At the r2SCAN level, the point defect Sb_{Te} (site 1 of 2) in trigonal ordered Cd0.25Zn0.75S0.5Te0.5 in P3m1 (1 out of 8) shows a length of lattice vector a of 4.142 Å, a c lattice constant of 13.66 Å, a mean dopant-site bond length (CN = 4) of 2.570 Å and a relative change in volume per atom of -0.365 %.

According to r2SCAN, LaPd3Se4 in Pm-3n has a plasma frequency of 2.38 eV, a r.m.s. Fermi speed of 3.26 ×10⁵ m/s and a ρ_0λ product of 32.3 ×10⁻¹⁶ Ω m².

At the vdW-DF-C09 level, cubic ordered RbMg0.5Cd0.5F3 in Fm-3m shows a Poisson's ratio (Hill) of 0.281, a polycrystalline longitudinal sound velocity of 4.859 km s⁻¹, an aggregate shear-wave velocity V_S of 2.683 km s⁻¹ and an elastic-constant Debye temperature T_D of 359.3 K.

At the r2SCAN level, Cr substituting for Mo in SrMo6Se8 in R-3 (1 in 12) shows an electronic density of states near the Fermi level (within about 0.4 eV) of 0.380 states/eV per atom.

At the r2SCAN level, Ba3(BO3)(PO4) in P63mc shows a distance to the convex hull of 29 meV atom⁻¹, a cohesive energy of the solid of 6.03 eV per atom and a ρ_calc of 4.83 g/cc. As measured, it has a density of 4.883 g/cm³ (hexagonal, calculated from X-ray cell).

According to r2SCAN + SOC, monoclinic Li2CrTiSe4 in P2/m has a spin magnetization μ₀M of 0.31 T.

At the r2SCAN + SOC level, PrCuPb in P63/mmc (remark: The undoped crystal's own electrons and holes change the coefficient by 10 μV/K or more up to 10²¹ per cm³ at 300 K, up to 10²¹ at 600 K and up to 10²¹ at 900 K, and the second set's often at heavier doping and lower temperature too. Those values, of which some even have their sign reversed, hang on the overlap, and on giving electrons and holes the same relaxation time. r2SCAN can close a real gap. In the DFT code and without spin-orbit coupling, HSE06 gives these bands no gap) shows an undoped Seebeck coefficient at 300 K of -7 μV K⁻¹, an undoped Seebeck coefficient at 600 K of -16 μV K⁻¹ and an undoped Seebeck coefficient at 900 K of -22 μV K⁻¹.

According to r2SCAN, K2Pt in Fm-3m has a strongest IR peak position of 95 cm⁻¹, an intensity of the strongest IR band of 178 km/mol, a summed IR intensity ΣI_IR of 178 km/mol and a frequency of the highest polar LO mode of 122 cm⁻¹.

At the r2SCAN level, cubic Sr4Pt in Pm-3m shows an average volume per atom of 44.5 Å3/atom.

At the r2SCAN level, tetragonal BaMgAgGe2 in I-4m2 shows an ε_2 at 3 eV excluding the intraband (Drude) term of 13 and an ε_2 at 5 eV excluding the intraband (Drude) term of 7.6.

According to r2SCAN+rVV10, the (101) tetragonal TiNiSi2 surface in P4/nmm (film 9.8 angstroms in thickness) has an electronic density of states near the Fermi level (within about 0.2 eV) of 0.627 states/eV per atom.

According to r2SCAN+rVV10, trigonal NiPtTe2 in P3m1 has a bulk resistivity times mean free path along the axis where the product is largest of 24.3 ×10⁻¹⁶ Ω m².

At the r2SCAN level, the (001) monoclinic V5Mo2 surface in C2/m (Mo termination above V) shows a vacuum work function of 3.48 eV.

At the r2SCAN+rVV10 level, Sb11Se89 glass (at.%) (remark: this method failed its lab check; its conductivities tend to be low) shows a κ_AF(100 K) of 0.121 W m-1 K-1, a κ_AF(150 K) of 0.126 W m-1 K-1, a κ_AF(200 K) of 0.128 W m-1 K-1, a κ_AF(250 K) of 0.129 W m-1 K-1, a κ_AF(400 K) of 0.131 W m-1 K-1 and a κ_AF(500 K) of 0.131 W m-1 K-1.

According to HSE06, orthorhombic Rb2U2S5 in Cmce has a calculated smallest direct gap of 2.02 eV.

At the r2SCAN+rVV10 level, the (010) monoclinic Ni2GaS3 surface in Cc (film 16.2 angstroms in thickness) shows a specific surface energy of 0.80 J/m².

According to HSE06 + SOC, p-type transport in cubic Li2MgSi in P-43m has a maximum power factor per unit relaxation time (PF/τ) at 300 K of 38 ×10¹⁰ W/(m K² s), a maximum power factor per unit relaxation time (PF/τ) at 600 K of 78 ×10¹⁰ W/(m K² s) and a maximum power factor per unit relaxation time (PF/τ) at 900 K of 120 ×10¹⁰ W/(m K² s).

According to r2SCAN, CsLiGd2O4 in Cmcm has a largest on-site spin moment (sphere-integrated) of 6.85 μB and an energy by which the best altermagnetic configuration is favored over the best non-altermagnetic one of -3.3 meV per magnetic atom.

According to r2SCAN, the PtGa2/InGaP2 (001) contact has an areal energy density of the interface of 0.547 J/m².

According to r2SCAN, monoclinic Ca2CuSn2 in C2/m has a N(E_F) of 0.31 per eV per atom.

At the GW (G0W0 from r2SCAN) level, 2H-aluminum phosphide shows a calculated VBM–CBM gap of 3.04 eV. Experimentally, AlP (cubic, F-43m) has a band gap of 2.4 eV (298 K).

According to r2SCAN+SOC, the neutral point defect V_{Pd} (site 5 of 5) in tetragonal Pd12CuSb3 in P4/mmm (32-atom simulation cell) has an electronic density of states near the Fermi level (within about 0.4 eV) of 0.503 states/eV per atom.

At the r2SCAN level, hexagonal YIrP in P63/mmc shows a bare conduction-electron plasma energy E_p of 5.57 eV, a smallest eigenvalue of the unscreened plasma frequency tensor of 3.10 eV, a lowest plasmon frequency of 18.31 eV, a −ε_1/ε_2 at 633 nm of 0.27 and a solar absorptivity of the opaque material of 44 %.

According to HSE06, monoclinic Tl2ThI2Br4 in C2/m has a calculated VBM–CBM gap of 4.18 eV.